Computed values

Formula & Space group & Case & Functional & Result \\
\hline
Sc5Co4Ga & No. 123 & +2.4% uniaxial strain along [100], other dimensions held & PBEsol+DMFT & electronic heat capacity coefficient γ 20.00 mJ/(mol K²) \\
LaRhB & No. 65 & - & PET-MAD, harmonic, at constant volume, on a structure that the potential relaxed and DFT didn't & harmonic heat capacity at 298 K by a learned potential 63.0 J/(mol K) \\